Simulation summary

Formula; Symmetry; Method; Shortest distance from Sn to its first shell of neighbours [Å]; Longest distance from Sn to its first shell of neighbours [Å]
SnGe5Se12; C2; r²SCAN; 2.552; 2.562